Within DFT-r2SCAN, the Fe13Co2(001) surface in C2/m, No. 12 is found to have a work function of 3.7 eV.
Within r²SCAN+rVV10, the Na2YbCdSb2(011) surface in Pmc2_1, No. 26 (Na termination above Sb) is found to have a work function of 2.2 eV.
Within DFT-r2SCAN, the (210) surface of ErNiSn in Pnma (no spin) is found to have a work function of 3.7 eV.
Within DFT-r2SCAN, the Y4PdAg2Ga(10-10) surface in R-3m, No. 166 (5.8 Å thick film) is found to have a work function of 3.3 eV.
Within DFT-r2SCAN, the Fe6Co(01-15) surface in R-3m, No. 166 is found to have a work function of 3.8 eV.
Within DFT-r2SCAN, the Ir4ZnB3(010) surface in Pmmm, No. 47 (Ir2B termination above Ir2ZnB2) is found to have a work function of 4.8 eV.
Within DFT-r2SCAN, the B2 MnNi(111) surface in Pm-3m, No. 221 (half a plane of Ni termination above Mn) is found to have a work function of 4.0 eV.
Within DFT-PBEsol, the (001) surface of Ba2MoO4 in I4/mmm (6.7 Å film) (remark: doubtful: the cell, or its vacuum, may be too small for this result) is found to have a work function of 1.1 eV.
the TaNi4Pd(110) surface in F-43m, No. 216 (2 Ni termination above TaNi2Pd) was studied in DFT-r2SCAN, where its work function equals 4.3 eV.
Within optB88-vdW, the TiNb3C2N2(100) surface in I4/mmm, No. 139 (6.6 Å thick film) is found to have a work function of 3.3 eV.
A (001)-oriented surface of YTe3 (yttrium tritelluride) in I4_1/amd, No. 141 was studied in r²SCAN+rVV10, where its work function equals 5.0 eV.
the SrZn11(210) surface in I4_1/amd, No. 141 (Zn termination above Zn and 3 Zn) was studied in DFT-r2SCAN, where its work function equals 4.0 eV.
Within DFT-r2SCAN, the CaPd2Si2(101) surface in I4/mmm, No. 139 (half a plane of Ca termination above Pd) is found to have a work function of 2.9 eV.
Within DFT (LDA), the Ru4PdSi5(101) surface in P4/mmm, No. 123 (11.4 Å thick film) is found to have a work function of 5.1 eV.
the TaV4W(311) surface in F-43m, No. 216 (V termination above Ta) was studied in DFT-r2SCAN, where its work function equals 4.0 eV.
the Nb8Fe(010) surface in Fmmm, No. 69 (4.8 Å thick film) was studied in DFT-PBEsol, where its work function equals 3.9 eV.